First-principles data

r²SCAN with HSE06 band edges predicts that hydrogen in an interstitial position in triclinic Ga7InO12 (space group P-1, triclinic) (at the allowed chemical potentials that minimize its formation energy) has a ΔE_f(q = +1) with the Fermi energy at the VBM of -2.21 eV, a ΔE_f(q = 0) with the Fermi energy at the VBM of 1.69 eV and a ΔE_f(q = -1) with the Fermi energy at the VBM of 6.19 eV. r²SCAN with HSE06 band edges gives hydrogen in an interstitial position in trigonal Pt2TlSe3 (space group P-3m1, trigonal) (at the allowed chemical potentials that minimize its formation energy) a ΔE_f(q = +1) with the Fermi energy at the VBM of 1.30 eV, a ΔE_f(q = 0) with the Fermi energy at the VBM of 1.96 eV and a ΔE_f(q = -1) with the Fermi energy at the VBM of 3.03 eV. r²SCAN with HSE06 band edges gives a zirconium dopant on an yttrium site in orthorhombic VYO4 (space group Cmcm, orthorhombic) (at the allowed chemical potentials that minimize its formation energy) (remark: further charges may be stable) a ΔE_f(q = +1) with the Fermi energy at the VBM of -2.72 eV and a ΔE_f(q = 0) with the Fermi energy at the VBM of 1.01 eV. r²SCAN with HSE06 band edges predicts that an aluminum dopant on a tin site in Ruddlesden-Popper SnBa2O4 (space group I4/mmm, tetragonal) (at the allowed chemical potentials that minimize its formation energy) (remark: further charges may be stable) has a ΔE_f(q = 0) with the Fermi energy at the VBM of 1.24 eV and a ΔE_f(q = -1) with the Fermi energy at the VBM of 2.58 eV. r²SCAN with HSE06 band edges predicts that a vanadium dopant on a magnesium site in orthorhombic MgCa4Si2N6 (space group Fddd, orthorhombic) (at the allowed chemical potentials that minimize its formation energy) has a ΔE_f(q = -3) with the Fermi energy at the VBM of 12.57 eV. r²SCAN with HSE06 band edges gives interstitial titanium in TiO2-II (at the allowed chemical potentials that minimize its formation energy) (remark: further charges may be stable) a ΔE_f(q = +4) with the Fermi energy at the VBM of -11.91 eV, a ΔE_f(q = +3) with the Fermi energy at the VBM of -8.89 eV, a ΔE_f(q = +2) with the Fermi energy at the VBM of -5.76 eV and a ΔE_f(q = +1) with the Fermi energy at the VBM of -2.29 eV. r²SCAN with HSE06 band edges gives a zirconium dopant on a scandium site in monoclinic ScBiO3 (Wyckoff position 4e (0, 0.25, 0.25), at the chemical potential limit most favorable to the defect) a ΔE_f(q = +1) with the Fermi energy at the VBM of -2.21 eV and a ΔE_f(q = -1) with the Fermi energy at the VBM of 4.59 eV. r²SCAN with HSE06 band edges gives O on Cl's site in NdOCl (space group P4/nmm) (in the growth that favours it most) a ΔE_f(q = +1) with the Fermi energy at the VBM of -0.03 eV, a ΔE_f(q = 0) with the Fermi energy at the VBM of 1.79 eV and a ΔE_f(q = -1) with the Fermi energy at the VBM of 4.23 eV. r²SCAN with HSE06 band edges predicts that sulfur on the zinc site in rhombohedral Zn5Se4S (space group R3m, rhombohedral) (under growth conditions most conducive to the defect, on the 3a site at (0, 0, 0.6)) has a ΔE_f(q = +2) with the Fermi energy at the VBM of 1.94 eV, a ΔE_f(q = +1) with the Fermi energy at the VBM of 1.98 eV, a ΔE_f(q = 0) with the Fermi energy at the VBM of 2.40 eV, a ΔE_f(q = -1) with the Fermi energy at the VBM of 4.11 eV and a ΔE_f(q = -2) with the Fermi energy at the VBM of 5.82 eV. r²SCAN with HSE06 band edges gives Li on Be's site in BeCN2 (space group I-42d) (in equilibrium with the phases into which the crystal would decompose) (remark: further charges may be stable) a ΔE_f(q = +2) with the Fermi energy at the VBM of 2.03 eV, a ΔE_f(q = +1) with the Fermi energy at the VBM of 2.82 eV, a ΔE_f(q = 0) with the Fermi energy at the VBM of 1.84 eV and a ΔE_f(q = -1) with the Fermi energy at the VBM of 3.18 eV. r²SCAN+rVV10 with HSE06 band edges predicts that H vacancy in C22H14 (space group P21) (site 2a at 0.28 0.11 0.93, in equilibrium with the phases into which the crystal would decompose) has a ΔE_f(q = 0) with the Fermi energy at the VBM of 2.29 eV and a ΔE_f(q = -1) with the Fermi energy at the VBM of 4.77 eV. r²SCAN with HSE06 band edges gives a vanadium dopant on a tungsten site in triclinic W2La2O9 (space group P-1, triclinic) (2i, frac. coords. 0.34 0.35 0.8, growth conditions minimizing the defect's E_form) a ΔE_f(q = 0) with the Fermi energy at the VBM of 1.70 eV, a ΔE_f(q = -1) with the Fermi energy at the VBM of 3.08 eV and a ΔE_f(q = -2) with the Fermi energy at the VBM of 6.68 eV. r²SCAN with HSE06 band edges gives a manganese dopant on a nickel site in orthorhombic NiBaO2 (space group Cmcm, orthorhombic) (at the allowed chemical potentials that minimize its formation energy) a ΔE_f(q = -1) with the Fermi energy at the VBM of 2.70 eV. r²SCAN with HSE06 band edges predicts that a promethium dopant on a scandium site in monoclinic Sc2Se2S (space group C2/m, monoclinic) (Wyckoff 2d, x = 0, y = 0.5, z = 0.5, most favourable chemical potentials for this defect) has a ΔE_f(q = 0) with the Fermi energy at the VBM of 0.33 eV. r²SCAN with HSE06 band edges predicts that interstitial H in AgCu2AsS4 (space group I-42m) (in the growth that favours it most) (remark: further charges may be stable) has a ΔE_f(q = +1) with the Fermi energy at the VBM of 1.03 eV, a ΔE_f(q = 0) with the Fermi energy at the VBM of 1.73 eV and a ΔE_f(q = -1) with the Fermi energy at the VBM of 2.36 eV. r²SCAN with HSE06 band edges predicts that a lithium dopant on a zinc site in rhombohedral PtZnF6 (space group R-3, rhombohedral) (at the allowed chemical potentials that minimize its formation energy) (remark: further charges may be stable) has a ΔE_f(q = 0) with the Fermi energy at the VBM of 0.39 eV and a ΔE_f(q = -1) with the Fermi energy at the VBM of 1.87 eV. r²SCAN with HSE06 band edges gives La on Sr's site in Sr2MgGe2O7 (space group P-421m) (in the growth that favours it most) a ΔE_f(q = +1) with the Fermi energy at the VBM of -3.50 eV and a ΔE_f(q = -1) with the Fermi energy at the VBM of 6.21 eV. r²SCAN with HSE06 band edges predicts that interstitial V in Mg2VN3 (space group Cmc21) (in the growth that favours it most) (remark: further charges may be stable) has a ΔE_f(q = +4) with the Fermi energy at the VBM of -2.98 eV, a ΔE_f(q = +3) with the Fermi energy at the VBM of -2.35 eV, a ΔE_f(q = +2) with the Fermi energy at the VBM of -1.04 eV and a ΔE_f(q = +1) with the Fermi energy at the VBM of 0.70 eV. r²SCAN with HSE06 band edges gives interstitial Li in Ca3(PO4)2 (space group R-3m) (in the growth that favours it most) (remark: further charges may be stable) a ΔE_f(q = +1) with the Fermi energy at the VBM of -1.31 eV. r²SCAN with HSE06 band edges predicts that a nitrogen dopant on an oxygen site in ferroelectric NbLiO3 (space group R3c, rhombohedral) (at the allowed chemical potentials that minimize its formation energy) has a ΔE_f(q = +3) with the Fermi energy at the VBM of -3.68 eV, a ΔE_f(q = +2) with the Fermi energy at the VBM of -1.77 eV, a ΔE_f(q = 0) with the Fermi energy at the VBM of 2.88 eV and a ΔE_f(q = -1) with the Fermi energy at the VBM of 4.90 eV. r²SCAN with HSE06 band edges gives a nitrogen dopant on a sulfur site in trigonal Mg2SrS3 (space group P-3m1, trigonal) (Wyckoff 2d, x = 1/3, y = 2/3, z = 0.8, chemical potentials most favourable to this defect) a ΔE_f(q = +3) with the Fermi energy at the VBM of 0.70 eV, a ΔE_f(q = +2) with the Fermi energy at the VBM of 0.94 eV, a ΔE_f(q = 0) with the Fermi energy at the VBM of 2.51 eV and a ΔE_f(q = -1) with the Fermi energy at the VBM of 3.54 eV. r²SCAN with HSE06 band edges gives Er on Cu's site in Cu2MgSiS4 (space group Pmn21) (in the growth that favours it most) a ΔE_f(q = +2) with the Fermi energy at the VBM of 0.93 eV, a ΔE_f(q = +1) with the Fermi energy at the VBM of 2.81 eV, a ΔE_f(q = 0) with the Fermi energy at the VBM of 4.37 eV, a ΔE_f(q = -1) with the Fermi energy at the VBM of 7.14 eV, a ΔE_f(q = -2) with the Fermi energy at the VBM of 9.56 eV and a ΔE_f(q = -3) with the Fermi energy at the VBM of 13.22 eV. r²SCAN+rVV10 with HSE06 band edges gives arsenic on the indium site in orthorhombic InAsS3 (space group Cmc2_1, orthorhombic) (at the allowed chemical potentials that minimize its formation energy) (remark: further charges may be stable) a ΔE_f(q = 0) with the Fermi energy at the VBM of 0.10 eV. r²SCAN with HSE06 band edges predicts that hydrogen in an interstitial position in rhombohedral BaSb2B2O7 (space group R32, rhombohedral) (at the allowed chemical potentials that minimize its formation energy) has a ΔE_f(q = +1) with the Fermi energy at the VBM of -1.12 eV and a ΔE_f(q = -1) with the Fermi energy at the VBM of 4.87 eV.